Fe6CoNi (R-3m) was studied in r²SCAN, where its N(EF) equals 0.25 per eV per atom.

orthorhombic K₂Na₂TiTe₄ (C222, No. 21) (+2% biaxial strain parallel to (100), zero out-of-plane strain) was studied in HSE, where its calculated E_gap equals 2.28 eV.

The (100) surface plane of orthorhombic Ti₂Se (Pnnm, No. 58) (Se termination above TiSe) was studied in r²SCAN, where its azimuthally averaged tensile surface stress equals 0.3 N/m.

rhombohedral NiCdF₆ (R3̄, No. 148) was studied in HSE06+BSE, where its energy of the first bright exciton equals 2.987 eV.

trigonal Cs₃PdAu₂Br₉ (P3̄m1, No. 164) was studied in r2SCAN+rVV10, where its mean Bader effective charge QB of Cs equals 0.85 e, its mean Bader effective charge QB of Pd equals 0.53 e, its mean Bader effective charge QB of Au equals 0.43 e and its mean Bader effective charge QB of Br equals -0.44 e.

tetragonal La₂Co₄Ge₃As (P4mm, No. 99) was studied in r²SCAN, where its nearest-neighbour bond length d(Co–Ge) equals 2.33 angstrom, its nearest-neighbour bond length d(Co–As) equals 2.34 angstrom, its nearest-neighbour bond length d(La–Co) equals 3.23 angstrom and its nearest-neighbour bond length d(La–Ge) equals 3.24 angstrom.

Within r2SCAN+rVV10, monoclinic NiSiSe₃ (C2/m, No. 12) (calculated at 300 K) is found to have a κph of 9.4 W/m-K, a lattice thermal conductivity without isotope scattering of 10 W/m-K, a lattice thermal conductivity of a polycrystal with 100 nm grains of 6.3 W/m-K, a lattice thermal diffusivity of 5.7 mm²/s, a constant-volume volumetric heat capacity ρc_v of 1.64 MJ/(m³ K) and a heat-capacity-weighted mean anharmonic linewidth relative to frequency (%) of 0.81.

Within r2SCAN with HSE06 band edges, a substitutional C impurity at the N site (C_N) in hexagonal NaPO₃NH₃ (P6₃, No. 173) is found to have an emission FWHM at 300 K for electron capture in charge state 0 of 1.50 eV.

Within anisotropic Eliashberg theory in r2SCAN, orthorhombic TlBaCu₄Se₄ (Cmmm, No. 65) is found to have an anisotropic Eliashberg Tc (r2SCAN) of 0.0 K.

Tl2Ca2Pb2Mg3Ge4S16 (I-42d) (temperature: 300) was studied in r²SCAN, where its largest eigenvalue of κ_lat (r2SCAN, phonon BTE, T = 300 K) equals 0.45 W/m-K, its isotopically pure average lattice thermal conductivity at 300 K (r2SCAN, BTE) equals 0.42 W/m-K, its four-phonon contribution to the total scattering rate of heat-carrying phonons at 300 K (BTE, r2SCAN) equals 16.7 %, its phonon mean free path at 50% cumulative lattice thermal conductivity at 300 K (BTE, r2SCAN) equals 11.2 nm, its a-axis lattice thermal conductivity at 300 K (r2SCAN, phonon BTE) equals 0.41 W/m-K and its lattice thermal conductivity along the b axis at 300 K (BTE, r2SCAN) equals 0.41 W/m-K.

monoclinic Ca₃Cu₂Si₄O₁₄ (C2/c, No. 15) was studied in r²SCAN, where its valence-band effective DOS at 300 K equals 6.2e+20 cm^-3, its VB1–VB2 splitting in the spin channel of the VBM equals 0.00 eV and its magnitude of the VBM offset between spin channels equals 0.06 eV.

Within r²SCAN, orthorhombic Ca₃LaPd₂ (Pmc2₁, No. 26) is found to have a color coordinate L* of 78, a CIELAB a* (+ red, − green) of 5, a CIELAB b* of 16 and a CIELAB chroma of 17.

orthorhombic Er₃Cu₄Sn₄ (Immm, No. 71) was studied in r²SCAN, where its reflectance at a wavelength of 450 nm equals 49 %, its reflectance at a wavelength of 550 nm equals 47 %, its reflectance at a wavelength of 633 nm equals 48 % and its reflectance at a wavelength of 650 nm equals 49 %.

Within AM05, Co2Ir3Al4 (Pmmm) (spins up-up-down) is found to have a highest spin magnetic moment among all atomic sites of 1.742 Bohr magnetons.

Within r²SCAN, AgNiSe3 (C2/m) is found to have an elastic stiffness C46 of 6.1 GPa.

C14H26CdN2O14S2 (P-1) was studied in r2SCAN+rVV10, where its ΔE_hull equals 177 meV/atom, its cohesion energy equals 4.43 eV atom⁻¹ and its ρ equals 1.88 g cm⁻³.

Within Stillinger-Weber (force field), orthorhombic Hg₄CdSe₂Te₃ (Imm2, No. 44) (under biaxial strain of -0.5% in the (010) plane) is found to have a mean atomic volume of 31.2 Å3/atom.

Within r2SCAN shifted to the HSE06 gap, trigonal CdPdTeO₆ (P3̄1c, No. 163) is found to have a no(589 nm) of 2.48 and a nc(589 nm) of 2.19.

A neutral vacancy on the Ni sublattice (V_Ni) (site 3 of 3) in tetragonal FeNi₇ (P4/mmm, No. 123) (calculated in a cell of 32 atoms) was studied in r²SCAN, where its electronic density of states near the Fermi level (within about 0.4 eV) equals 0.883 states/eV per atom, its spin polarization near the Fermi level equals -67.74 %, its total spin moment ms of the cell equals 31.19 Bohr magnetons and its highest spin magnetic moment among all atomic sites equals 3.193 Bohr magnetons.

Within HSE06+SOC, tetragonal Ba₃Zr₂S₇ (I4/mmm, No. 139) is found to have an intrinsic electrical conductivity in the a direction divided by the relaxation time at 600 K of 9.3e-05 ×10¹⁸ per Ω m s, an intrinsic electrical conductivity in the a direction divided by the relaxation time at 900 K of 0.0097 ×10¹⁸ per Ω m s, an undoped electrical conductivity over relaxation time along the c axis at 600 K of 1.1e-05 ×10¹⁸ per Ω m s and an undoped electrical conductivity over relaxation time along the c axis at 900 K of 0.00072 ×10¹⁸ per Ω m s.

Hg2AsF6 (C2/m) was studied in r2SCAN+rVV10, where its Fermi-level DOS including spin-orbit effects equals 0.05 per eV per atom.

Within r²SCAN, wadsleyite (Mg₂SiO₄) (Imma, No. 74) is found to have a bulk modulus B0 of 172 GPa. In experiments on it, the bulk modulus is 166 GPa (β (modified spinel), with K' = 4).

Within r²SCAN, cubic Zr₆Cu₁₆Al₇ (Fm3̄m, No. 225) is found to have a Zr 4d PDOS per atom integrated over occupied states of 3.1, a Zr 4d-band center vs. EF (occupied states) of -2.04 eV, a Cu 3d PDOS per atom integrated over occupied states of 9.7, a Cu 3d-band center vs. EF (occupied states) of -3.60 eV, an Al 3p PDOS per atom integrated over occupied states of 2.8 and an Al 3p-band center vs. EF (occupied states) of -3.29 eV.

orthorhombic BaCd₂S₃ (Cmc2₁, No. 36) was studied in r2SCAN+rVV10 shifted to the HSE06 gap, where its refractive index extrapolated to infinite wavelength equals 2.18, its ε∞ equals 4.74, its refractive index at a wavelength of 589 nm equals 2.30, its long-wavelength Δn equals 0.045, its optical anisotropy Δn (589 nm) equals 0.040 and its direct absorption onset at α = 1 μm⁻¹ equals 2.77 eV.

tetragonal BaAgGa₃ (I4mm, No. 107) was studied in r²SCAN, where its calculated E_gap equals 0.00 eV.

Within r²SCAN, hexagonal DyPtAs (P6₃/mmc, No. 194) is found to have a N(EF) of 0.22 per eV per atom.

A vacancy on the Ba sublattice (V_Ba) in tetragonal BaLa₂ZnS₅ (I4/mcm, No. 140) was studied in HSE, where its (2-/0) CTL above the VBM equals 0.67 eV and its (2-/0) CTL below the CBM equals 1.66 eV.

monoclinic Ta₂MoTe₆ (Cm, No. 8) was studied in r2SCAN+rVV10, where its ωp equals 1.47 eV, its Fermi velocity vF (rms) equals 1.97 ×10⁵ m/s, its ρ0λ product equals 47.7 ×10⁻¹⁶ Ω m², its min. plasma freq. equals 0.72 eV, its maximum plasma energy ħω_p equals 2.08 eV and its ρλ product along the best axis equals 23.6 ×10⁻¹⁶ Ω m².

Within r²SCAN, monoclinic RbLiScF₅ (C2/c, No. 15) is found to have a calculated E_gap of 7.29 eV.

Within r²SCAN, tetragonal V₅GeB₂ (I4/mcm, No. 140) is found to have an imaginary part of the interband dielectric function at 3 eV of 17 and an imaginary part of the interband dielectric function at 5 eV of 12.

Within r²SCAN, triclinic Na₆Be₈O₁₁ (P1̄, No. 2) is found to have a ∂Eg/∂p of 67.0 meV/GPa, a calculated change in band gap per unit volumetric strain of -4.59 eV, a calculated aV (lowest direct gap) of -4.73 eV and a bulk modulus of elasticity of 68.5 GPa.

Within r2SCAN+rVV10, monoclinic Rb₃La₂SmTe₆ (C2/m, No. 12) (remark: 4f levels left out) is found to have a ΔE_hull of 2 meV/atom and a ρ of 5.07 g cm⁻³.